Computed values

compound, space group, system, expt., method, remark, result
TlLuS2, R-3m, -, -, r2SCAN, -, electronic dielectric constant 6.72; ε_ion 17.6; refractive index 2.59; n_max − n_min 0.134; below-bandgap Fresnel reflectance 0.197; optical polarizability 15.7 Å³ per formula unit
MgIn2S4, P63mc, +1% uniaxial strain along [1-100], -, SevenNet-l3i5+D3(BJ) (machine-learned potential), -, ΔE vs. the undeformed cell 0.313 meV per atom; tension-positive uniaxial stress 0.425 GPa
MgIr2Ga3, Cmmm, -, -, r2SCAN, -, Drude plasma frequency 6.09 eV; r.m.s. Fermi speed 9.91 ×10⁵ m/s; ρλ 13.8 ×10⁻¹⁶ Ω m²; smallest intraband plasma frequency 5.48 eV; max. plasma freq. 6.90 eV; product of resistivity and electron mean free path along the most favourable axis 12.6 ×10⁻¹⁶ Ω m²
(032) wurtz-kesterite Ag2ZnSiS4 surface, -, -, -, r2SCAN, perhaps lowered by a distortion, specific surface energy 0.4 J/m²
AcCoOsO6, P312, -, -, r2SCAN, -, mean Os spin magnetic moment including the spin polarization it induces 1.98 Bohr magnetons
Sr2MgAg3Ga4, P-4m2, -, -, r2SCAN, -, unscreened free-electron (Drude) plasma energy 5.49 eV; lowest principal unscreened plasma frequency 4.44 eV; position of the lowest plasmon resonance 11.66 eV; −ε1/ε2 at 633 nm 1.4; solar-weighted absorptance of an optically thick sample 27 %; visible light transmittance of a 10 nm film 43 %
Y2Sc3Pd4Si6, Immm, -, -, r2SCAN, -, unscreened free-electron (Drude) plasma energy 2.22 eV; lowest principal unscreened plasma frequency 1.55 eV; position of the lowest plasmon resonance 16.23 eV; solar-weighted absorptance of an optically thick sample 51 %; visible light transmittance of a 10 nm film 25 %; spectral width of the indefinite-permittivity range 0.00 eV
GaF3, Pm-3m, -, GaF3 (R-3c): band gap 9.8 eV, HSE06, -, computed band gap 7.1 eV
KNa3H2O2Cl2, Pm, -, -, PBEsol, doubtful, direction-averaged hole mass mh (harmonic mean) 3.711 m_0
Ta2VNi, P4/mmm, -, -, r2SCAN, -, lowest zone-centre optic mode frequency (negative when imaginary) 100.9 1/cm
HfSeS/MoSe2 vdW heterojunction, -, -, -, r2SCAN+rVV10 with HSE06 band edges, this method failed a lab check: barrier for holes, valence band offset ΔEv (positive if lower in HfSeS) 0.502 eV
Mg3V2O8, Cmce, -, -, r2SCAN, -, direction-averaged hole mass mh (harmonic mean) 3.561 m_0
ScZr2Zn2, Cmcm, -, -, r2SCAN, -, interband contribution to ε2 at 3 eV 15; interband contribution to ε2 at 5 eV 6.3
K2Ti5Te8, Pm, "double counting: fixed, bands: pbesol, kelvin: 600", -, "PBEsol+DMFT at 600 K with a fixed double counting, paramagnetic", -, "DMFT-calculated electronic gap of the paramagnet 0.0 eV; correlation-induced mass enhancement calculated with DMFT 1.75; coefficient of the T-linear electronic heat capacity per formula unit in DMFT 85.8 mJ/(mol K²); DMFT long-time local moment along one axis in the paramagnetic state, maximum over sites 0.78 Bohr magnetons; largest equal-time local moment ⟨m_z²⟩^(1/2) from dynamical mean-field theory (DMFT) 1.75 Bohr magnetons"
tetragonal MnO2(100)/cubic Cs2SnCl6(110) heterojunction, -, -, -, r2SCAN+rVV10 with HSE06 band edges, -, valence band offset ΔEv (positive if lower in Cs2SnCl6) -0.0867 eV; conduction band offset ΔEc (positive if lower in Cs2SnCl6) -2.23 eV
C12H18O2S, P-1, -, -, r2SCAN+rVV10, -, energy above hull (E_hull) 170 meV per atom; energy of cohesion 4.50 eV per atom; density 1.39 g/cm3
Li3BO3, P21/c, -, -, r2SCAN0, -, computed direct gap Eg^dir 8.53 eV
Th2N2Te, I4/mmm, at 300 K, -, r2SCAN, -, ω at 50% κph accumulation (100 nm grains) 88 1/cm; ω at 90% κph accumulation (100 nm grains) 421 1/cm
La3Ir2PtZn3, P-62m, -, -, r2SCAN, -, ρλ along the worst axis 28.4 ×10⁻¹⁶ Ω m²
VFeCoIr, Pmmm, -, -, r2SCAN with spin–orbit coupling, -, m_orb(Co) for M ∥ b 0.060 Bohr magnetons
Fe6ZnGe, P4/mmm, -, -, PBEsol, -, density of electronic states g(E) within roughly 0.2 eV on either side of the Fermi level 0.558 states/eV per atom; spin polarization around the Fermi energy -0.49 %; maximum spin magnetic moment on a single atom 2.425 Bohr magnetons
Ca5MnSe6, C2/m, -, -, r2SCAN+rVV10, -, shear modulus G 36.5 GPa; Young's modulus E 90.0 GPa; Poisson ratio (ν) 0.23; density 4.07 g/cm3; bulk modulus 56.5 GPa; universal anisotropy index A^U 0.26
ZnAlPSe, R3m, valence-band holes, -, r2SCAN with spin–orbit coupling, -, Seebeck coefficient α for a doping density of 1e+18/cm³ at 900 K 711 uV/K; Seebeck coefficient α for a doping density of 1e+19/cm³ at 900 K 513 uV/K; Seebeck coefficient α for a doping density of 1e+20/cm³ at 900 K 320 uV/K; Seebeck coefficient α for a doping density of 1e+21/cm³ at 900 K 151 uV/K
CaLa2O4, Fd-3m, "neutral vacancy on the O sublattice, relative to the pure elements, supercell of 28 atoms", -, MACE-MPA-0 (machine-learned potential), -, formation energy 6.3 eV